According to PBEsol, Sr2MgO2ClBr (I4mm) has a harmonic mean of the directional hole effective masses of 1.626 m₀, a polycrystalline shear modulus in the Voigt-Reuss-Hill approximation of 34.66 GPa, a modulus of elasticity (Hill average) of 84.06 GPa, a second-order elastic constant C11 of 133.1 GPa and a second-order elastic constant C12 of 60.73 GPa.